First-principles data

At the r²SCAN+rVV10 level, Ca4AsBr5 (C2/m) shows an E above hull of 2 meV atom⁻¹, a cohesive energy of 4.05 eV atom⁻¹ and a ρ of 3.45 g/cm³.
According to r²SCAN+rVV10, Rb2MoSe4 (Pnma) has an E above hull of 0.0 meV atom⁻¹, a cohesive energy of 3.62 eV atom⁻¹ and a ρ of 4.23 g/cm³.
According to r²SCAN, TlPaSiO5 (C2/c) has an E above hull of 52 meV atom⁻¹, a cohesive energy of 6.35 eV atom⁻¹, a ρ of 7.03 g/cm³ and a formation energy with SOC of -2.926 eV atom⁻¹.
At the r²SCAN level, Ca3NpN4 (I4/mmm) shows an E above hull of 0.0 meV atom⁻¹, a cohesive energy of 5.14 eV atom⁻¹, a ρ of 5.90 g/cm³ and a formation energy with SOC of -1.434 eV atom⁻¹.
At the r²SCAN level, Ba3In2TeO9 (P-3m1) shows an E above hull of 9 meV atom⁻¹, a cohesive energy of 4.86 eV atom⁻¹, a ρ of 6.96 g/cm³ and a formation energy with SOC of -2.270 eV atom⁻¹.
According to r²SCAN, La3NbO7 (C2221) has an E above hull of 8 meV atom⁻¹, a cohesive energy of 7.03 eV atom⁻¹ and a ρ of 6.14 g/cm³.
According to r²SCAN+rVV10, POF (P21) has an E above hull of 127 meV atom⁻¹, a cohesive energy of 4.46 eV atom⁻¹ and a ρ of 2.41 g/cm³.
According to r²SCAN, EuCuTeF (P4/nmm) has an E above hull of 37 meV atom⁻¹, a cohesive energy of 4.36 eV atom⁻¹, a ρ of 7.43 g/cm³ and a formation energy with SOC of -2.047 eV atom⁻¹.
According to r²SCAN+rVV10, K2LiSrBr5 (Cmc21) has an E above hull of 20 meV atom⁻¹, a cohesive energy of 3.49 eV atom⁻¹ and a ρ of 3.37 g/cm³.
At the r²SCAN level, NaAcCd2O4 (I4/mmm) shows an E above hull of 61 meV atom⁻¹, a cohesive energy of 4.23 eV atom⁻¹, a ρ of 7.63 g/cm³ and a formation energy with SOC of -1.965 eV atom⁻¹.
According to r²SCAN+U, Bi2CuMnO6 (C2/m) has an E above hull of 74 meV atom⁻¹, a ρ of 8.65 g/cm³ and a formation energy with SOC of -1.263 eV atom⁻¹.
At the r²SCAN level, RaBe2Si2O7 (Pmn21) shows an E above hull of 0.0 meV atom⁻¹, a cohesive energy of 6.33 eV atom⁻¹, a ρ of 4.97 g/cm³ and a formation energy with SOC of -3.139 eV atom⁻¹.